Simulation summary

| Crystal | Symmetry | Theory | Remark | Result |
|---|---|---|---|---|
| CuInMo2O8 | C2/m | HSE06 | - | calculated band gap 3.64 eV |
| PtY2P | Amm2 | PBEsol | without LO-TO splitting | highest zone-center phonon frequency 250 cm⁻¹ |